Calculated properties

Compound; Space group; Functional; Remark; Formation energy per atom [eV atom⁻¹]
tetragonal Mn2ThGeSi; I4mm, tetragonal; r2SCAN; -; -0.61
YCu4; I4/mmm; r2SCAN; -; -0.11
orthorhombic Pd8ScSb2; Immm, orthorhombic; r2SCAN; -; -0.58
cubic SiN2; Pa-3, cubic; r2SCAN; -; -0.63
rhombohedral Al4CdAs4Se; R3m, rhombohedral; r²SCAN+rVV10; -; -0.62
hexagonal Al5Sr3Ba2Ge; P-6m2, hexagonal; r2SCAN; -; -0.38
monoclinic MoCu2O3; Pm, monoclinic; r2SCAN; -; -1.34
trigonal Au2HfYGe2; P-3m1, trigonal; AM05; -; -0.64
ScBi3Se4Cl4; Cm; HSE06+D3(BJ); -; -1.08
orthorhombic Ga9Co3Y2; Cmcm, orthorhombic; r2SCAN; -; -0.46
trigonal ordered Sr0.5Ca0.5AuGe; P-3m1, trigonal; r2SCAN; -; -0.73
trigonal GaFe3Si2; P-3m1, trigonal; r2SCAN; -; -0.12
orthorhombic BaTeSe; Imm2, orthorhombic; r²SCAN+rVV10; -; -1.50
orthorhombic TiAu2Cs2S4; C222, orthorhombic; PET-MAD-S 1.6 (machine-learned potential); -; -1.11
HfZr2Se4; Pnnm; r²SCAN+rVV10; -; -1.51
monoclinic IrCuTeO6; C2/c, monoclinic; r²SCAN+U; -; -0.94
orthorhombic Cu3Ca2; Immm, orthorhombic; optB88-vdW; doubtful: it includes the strain energy of another functional's geometry; -0.21
monoclinic PuRb2I4Br2; C2/m, monoclinic; r²SCAN+U; -; -1.56
orthorhombic W6MoTa; Cmmm, orthorhombic; LDA; doubtful: it includes the strain energy of another functional's geometry; -0.03
tetragonal Bi2Ba3O7; I4/mmm, tetragonal; r2SCAN; -; -2.12
orthorhombic WSc3B7; Cmcm, orthorhombic; r2SCAN; -; -0.78
AuS2Br2; P-1; r²SCAN+rVV10; -; -0.11
rhombohedral CsGeBr3; R3m, rhombohedral; rVV10; -; -1.17
hexagonal Zn2Pt3Sr; P6/mmm, hexagonal; r2SCAN; -; -0.83